Simulation summary

| compound | symmetry | method | density of electronic states g(E) within roughly 0.2 eV on either side of the Fermi level [states/eV per atom] | mean carrier speed at the Fermi energy [10⁵ m/s] |
|---|---|---|---|---|
| ZrPtPd2 | #123 | mBEEF | 0.214 | 3.438 |